Calculated properties

intermetallic Mn2FeNi9 in #164 / DFT-HSE06 / unit-cell volume 137.0 Å³ / number of atoms in the cell 12
intermetallic Mg2Cu in #70 / DFT-r2SCAN / conventional cell volume 851.5 Å³ / number of formula units Z 16